DFT results

Na3Pb2NbSe6 (C2/m, monoclinic)
functional: r2SCAN+rVV10
ΔE_hull: 11 meV/atom
energy of cohesion: 3.70 eV/atom
ρ: 5.77 g/cm³
formation energy with SOC: -0.948 eV/atom

La3Ga5SiO14 (P3, trigonal)
functional: r²SCAN
ΔE_hull: 1 meV/atom
energy of cohesion: 5.87 eV/atom
ρ: 5.73 g/cm³
measured: La3Ga5SiO14 (P321): density 5.75 g/cm³ (single crystal)

Rb3BiPu2Te6 (C2/m, monoclinic)
functional: r2SCAN+rVV10
ΔE_hull: 2 meV/atom
energy of cohesion: 3.50 eV/atom
ρ: 6.17 g/cm³

Cd3SeF4 (Cc, monoclinic)
functional: r²SCAN
ΔE_hull: 56 meV/atom
energy of cohesion: 3.16 eV/atom
ρ: 5.77 g/cm³

Sr2GaSiP (P21/m, monoclinic)
functional: r2SCAN+rVV10
ΔE_hull: 102 meV/atom
energy of cohesion: 3.84 eV/atom
ρ: 3.63 g/cm³

K2PbVCl8 (P2/m, monoclinic)
functional: r2SCAN+U+rVV10
ΔE_hull: 120 meV/atom
ρ: 2.92 g/cm³
formation energy with SOC: -1.516 eV/atom

C4H7InO5 (Cmcm, orthorhombic)
functional: r2SCAN+rVV10
ΔE_hull: 113 meV/atom
energy of cohesion: 4.61 eV/atom
ρ: 2.40 g/cm³

Rb2NbI5Cl (I4mm, tetragonal)
functional: r2SCAN+rVV10
ΔE_hull: 7 meV/atom
energy of cohesion: 3.14 eV/atom
ρ: 4.42 g/cm³
formation energy with SOC: -1.235 eV/atom

KHgCrCl6 (P-31c, trigonal)
functional: r2SCAN+U+rVV10
ΔE_hull: 35 meV/atom
ρ: 3.42 g/cm³
formation energy with SOC: -1.368 eV/atom

LaYb4O(BO3)3 (Cm)
functional: r²SCAN
ΔE_hull: 54 meV/atom
energy of cohesion: 6.41 eV/atom
ρ: 7.24 g/cm³
formation energy with SOC: -3.119 eV/atom

KCmGeSe4 (P21, monoclinic)
functional: r2SCAN+rVV10
ΔE_hull: 0.0 meV/atom
energy of cohesion: 4.12 eV/atom
ρ: 5.61 g/cm³
total magnetization: 0.00 μB per formula unit
formation energy with SOC: -1.258 eV/atom

Tl2AuCl4 (P4/mmm, tetragonal)
functional: r2SCAN+rVV10
ΔE_hull: 58 meV/atom
energy of cohesion: 2.84 eV/atom
ρ: 5.89 g/cm³
formation energy with SOC: -0.816 eV/atom